AlInCo₄O₇ (P6₃/mmc)
functional: PBE+U
cell volume V: 309.9 Å³
number of atoms in the cell: 26
volume per atom: 11.92 Å³

P₂S (Cmcm)
functional: HSE06+D3
volume of the conventional unit cell (12 atoms): 246.7 Å³

ZnSnN₂ (zinc tin nitride) (F4̄3m)
functional: PBE
unit-cell volume: 902.1 Å³
number of atoms in the cell: 64

NiVRbO₆ (Imma)
functional: LDA
unit-cell volume (36 atoms): 435.4 Å³

Bi₂BaCl₈ (C2/m)
functional: PBEsol
unit-cell volume (22 atoms): 555.5 Å³

RuNi₂Ge (Fm3̄m)
functional: PW91
unit-cell volume: 200.8 Å³
number of atoms in the cell: 16
volume per atom: 12.55 Å³

anatase-type SnO2 (I41/amd)
functional: PBEsol
unit cell volume (Z = 4): 166.0 Å³

GaAlN2 (R3m)
functional: MACE-MPA-0 (machine-learned potential)
unit-cell volume (hexagonal axes): 133.9 Å³
number of atoms in the cell: 12

In₃Hg₂CdSb₃S₃ (Cm)
functional: PET-OMAD-S+D3(BJ) (machine-learned potential)
unit cell volume: 695.4 Å³
number of formula units Z: 2
volume per atom: 28.97 Å³

Mo₂CrC₂ (C2/m)
functional: HSE06
cell volume: 109.8 Å³
number of formula units Z: 2

HfZn₂SiO₆ (R3)
functional: SevenNet-0 (machine-learned potential)
conventional cell volume (hexagonal axes, Z = 3): 307.6 Å³

RhTi₂ (I4/mmm)
functional: HSE06
volume of the unit cell (Z = 2): 90.36 Å³